crystal, space group, functional, result
K3ThU2O9, P3m1, r2SCAN+U, ΔE to next VB (same spin) 1.02 eV; separation of the valence-band edges of the two spin channels 0.96 eV
Li4FeSbTe2O12, P1, r2SCAN+U, ΔE to next VB (same spin) 0.09 eV
CoRe2O8·4H2O, P-1, r2SCAN+U+rVV10, ΔE to next VB (same spin) 0.07 eV; separation of the valence-band edges of the two spin channels 0.37 eV
TaCrLi4O6, C2, r2SCAN+U, ΔE to next VB (same spin) 0.01 eV
barium hexahydroxocuprate(II), P2_1/c, r2SCAN, ΔE to next VB (same spin) 0.52 eV
neodymium chromate(V), I4_1/amd, r2SCAN+U, ΔE to next VB (same spin) 2.25 eV
Co2Ti3SbP6O24, P1, r2SCAN+U, ΔE to next VB (same spin) 1.11 eV; separation of the valence-band edges of the two spin channels 1.14 eV
OsCs2I2Cl4, I4/mmm, r2SCAN+rVV10, ΔE to next VB (same spin) 0.34 eV
V4MgO10, Pmm2, r2SCAN+U, ΔE to next VB (same spin) 0.23 eV
RhSrBa2O6, C2/m, r2SCAN, ΔE to next VB (same spin) 0.01 eV
SrAuSe2O6, C2/c, r2SCAN, ΔE to next VB (same spin) 0.00 eV
CeAcB2O6, C2/c, r2SCAN+U, ΔE to next VB (same spin) 0.00 eV; separation of the valence-band edges of the two spin channels 2.50 eV